ScSbSe2Te (R3m)
functional: optB88-vdW
unit cell volume (hexagonal axes, 30 atoms): 853.1 Å³